DFT results

We ran DFT (LDA) on Rb2LuGaBr3Cl3 (space group P1) (remark: doubtful: it includes the strain energy of another functional's geometry) and found that its energy relative to the composition-weighted average of Rb2LuGaBr6 and Rb2LuGaCl6 in their R-3 forms is -4.226 meV atom⁻¹.